1. LiAlSiO4 [Imma]: r2SCAN unit cell volume 240.0 Å³, number of formula units Z 4
2. SiO2 [I41/amd]: PET-MAD-S 1.6 (machine-learned potential) unit cell volume 102.1 Å³, number of formula units Z 4, volume per atom 8.505 Å³
3. Ti$_{4}$BN$_{3}$ [Pm$\bar{3}$m]: r2SCAN volume of the conventional unit cell 79.27 Å³, number of atoms in the cell 8
4. Ge$_{3}$Se [Cmcm]: r2SCAN unit-cell volume (Z = 4) 329.8 Å³, volume per atom 20.61 Å³
5. ZnF2 [P6222]: SevenNet-l3i5+D3(BJ) (machine-learned potential) cell volume V (9 atoms) 207.5 Å³
6. Ca5PtAu2 [Pbam]: r2SCAN unit cell volume 437.8 Å³, number of atoms in the cell 16, volume per atom 27.36 Å³
7. NiInO$_{3}$ [R3c]: r2SCAN cell volume V (hexagonal axes, Z = 6) 314.5 Å³, volume per atom 10.48 Å³
8. Ag2Bi [R-3m]: PBEsol conventional cell volume (hexagonal axes) 193.3 Å³, number of formula units Z 3
9. In₂GaAlS₆ [Cm, no. 8]: PET-MAD-S 1.6 (machine-learned potential) cell volume V (20 atoms) 446.1 Å³
10. ThFe2P2 [I4/mmm]: r2SCAN+rVV10 unit-cell volume 151.4 Å³, number of formula units Z 2, volume per atom 15.14 Å³
11. Pd$_{4}$ZrHf [Cmmm]: HISS volume of the unit cell 203.6 Å³, number of atoms in the cell 12
12. La$_{3}$AsSe$_{6}$ [Cmc2$_{1}$]: r2SCAN+rVV10 volume of the conventional unit cell 1209 Å³, number of atoms in the cell 40, volume per atom 30.22 Å³
13. indium monosulfide [C2/c]: r2SCAN unit cell volume 1793 Å³, number of atoms in the cell 64
14. ω-titanium: MACE-MPA-0 (machine-learned potential) unit-cell volume 51.01 Å³, number of atoms in the cell 3
15. WTi$_{2}$Ge$_{2}$ [P4/mbm]: rev-vdW-DF2 unit cell volume 156.6 Å³, number of atoms in the cell 10
16. wolframite-type scandium tantalate: PBEsol cell volume (12 atoms) 139.2 Å³
17. B19 PdTi [Pmma]: r2SCAN volume of the unit cell (Z = 2) 62.12 Å³, volume per atom 15.53 Å³
18. Al$_{3}$GaN$_{4}$ [P$\bar{4}$m2]: PBE+D3(BJ) unit cell volume 85.76 Å³, number of formula units Z 1
19. SrNiSeO6 [P312]: MACE-MPA-0+D3(BJ) (machine-learned potential) unit cell volume (Z = 1) 112.4 Å³, volume per atom 12.49 Å³
20. CuAg$_{2}$AsS$_{4}$ [I$\bar{4}$]: r2SCAN cell volume V (Z = 2) 335.6 Å³, volume per atom 20.98 Å³
21. gold [Im$\bar{3}$m]: PBEsol unit-cell volume 34.02 Å³, number of atoms in the cell 2
22. Zr$_{4}$RaS$_{8}$ [R3m]: r2SCAN unit cell volume (hexagonal axes, 39 atoms) 1103 Å³, volume per atom 28.27 Å³
23. Sc$_{2}$MgC$_{2}$ [P$\bar{6}$m2]: LDA cell volume (5 atoms) 74.27 Å³
24. Ni$_{10}$H [P4/m]: r2SCAN cell volume V (11 atoms) 107.4 Å³, volume per atom 9.760 Å³
25. AuBaLi [P$\bar{6}$m2]: PBE cell volume V 88.20 Å³, number of formula units Z 1, volume per atom 29.40 Å³
26. IrRuSc$_{2}$ [Fm$\bar{3}$m]: PBEsol volume of the conventional unit cell (16 atoms) 256.4 Å³
27. NdPt₂Si₂ [I4/mmm, no. 139]: r2SCAN (remark: doubtful: the cell isn't fully relaxed) volume of the conventional unit cell 177.4 Å³, number of formula units Z 2
28. Ag2GaAlO4 [P-3m1]: PBE unit cell volume 95.47 Å³, number of formula units Z 1
29. AgRu$_{4}$Ir [P3m1]: r2SCAN unit cell volume (6 atoms) 85.29 Å³
30. CeBaN$_{2}$ [R$\bar{3}$m]: r2SCAN conventional cell volume (hexagonal axes) 224.6 Å³, number of atoms in the cell 12
31. PdPtAl$_{2}$ [P4/mmm]: MS1 volume of the conventional unit cell (4 atoms) 56.73 Å³, volume per atom 14.18 Å³
32. ZnPbSeTe [R3m]: PBEsol conventional cell volume (hexagonal axes, Z = 6) 780.9 Å³, volume per atom 32.54 Å³